| crystal | space group | method | unit-cell volume [Å³] | number of formula units Z | volume per atom [Å³] |
|---|---|---|---|---|---|
| PdPb2 | I4/mcm | DFT-PBE | 290.9 | 4 | 24.25 |